Calculated properties

According to DFT-r2SCAN, MgMnSc4S8 in R3m has a distance to the convex hull of 72 meV per atom, a cohesion energy of 5.10 eV atom⁻¹ and a ρ_calc of 2.82 g/cc.
At the DFT-r2SCAN level, GdTiO3Cl in C2/m shows a distance to the convex hull of 0.0 meV per atom, a cohesion energy of 6.46 eV atom⁻¹ and a ρ_calc of 5.23 g/cc.
At the DFT-r2SCAN level, Li2NdTmSe4 in P2/m (remark: 4f levels left out) shows a distance to the convex hull of 9 meV per atom and a ρ_calc of 5.63 g/cc.
At the r²SCAN+U level, Mn3VO8 in Cmc2_1 shows a distance to the convex hull of 75 meV per atom and a ρ_calc of 4.65 g/cc.
At the DFT-r2SCAN level, AgPdTi2F11 in C2/m shows a distance to the convex hull of 31 meV per atom, a cohesion energy of 4.59 eV atom⁻¹ and a ρ_calc of 4.16 g/cc.
According to r²SCAN+rVV10, C11H7ClN4O in P-1 has a distance to the convex hull of 342 meV per atom, a cohesion energy of 5.19 eV atom⁻¹ and a ρ_calc of 1.63 g/cc.
According to r²SCAN+U, YMo16O44 in P1 has a distance to the convex hull of 3 meV per atom and a ρ_calc of 4.06 g/cc.
At the DFT-r2SCAN level, Li2RaSiS4 in I-42m shows a distance to the convex hull of 8 meV per atom, a cohesion energy of 4.19 eV atom⁻¹, a ρ_calc of 3.58 g/cc and a ΔHf (incl. SOC) of -1.554 eV atom⁻¹.
At the DFT-r2SCAN level, Li4Re3O8 in R-3m shows a distance to the convex hull of 33 meV per atom, a cohesion energy of 5.33 eV atom⁻¹, a ρ_calc of 7.93 g/cc and a ΔHf (incl. SOC) of -1.867 eV atom⁻¹.
According to r²SCAN+rVV10, C30H28N2S16 in P-1 has a distance to the convex hull of 217 meV per atom, a cohesion energy of 4.60 eV atom⁻¹ and a ρ_calc of 1.68 g/cc.
According to r²SCAN+rVV10, Cs3PaSn2Te6 in C2/m has a distance to the convex hull of 0.0 meV per atom, a cohesion energy of 3.55 eV atom⁻¹, a ρ_calc of 5.62 g/cc and a ΔHf (incl. SOC) of -0.956 eV atom⁻¹.
According to r²SCAN+rVV10, Ag2In2TeSe3 in C2 has a distance to the convex hull of 8 meV per atom, a cohesion energy of 3.23 eV atom⁻¹, a ρ_calc of 5.80 g/cc and a ΔHf (incl. SOC) of -0.446 eV atom⁻¹.